Fe-Co compound FeCo$_2$ (No. 164), (21-30) facet / r2SCAN / WF 4.6 eV
AsHf$_4$PSb$_2$, (11-20) thin film, ~8 Å thick, outermost P replaced by Bi / PBEsol / WF 4.2 eV
Rh-Cu compound RhCu$_5$ (No. 12), (010) facet, 7.3-Å-thick slab / HSE06 / WF 4.6 eV
molybdenum nitride Mo$_2$N$_3$ (No. 193), (10-10) facet / r2SCAN / WF 3.9 eV
Co23B6 (Fm-3m), (111) surface, ending in 3 Co over 3 Co and 3 B / r2SCAN / WF 4.5 eV
scandium nickel germanide ScNi$_2$Ge (No. 225), (110) facet, spin-unpolarized / r2SCAN / WF 3.6 eV
BeGeP$_2$(103) slab (No. 51) / r2SCAN / WF 5.1 eV
cobalt(II) selenide, nanosheet, bilayer, 180° twist, Se on top of Se / optB86b-vdW / WF 4.5 eV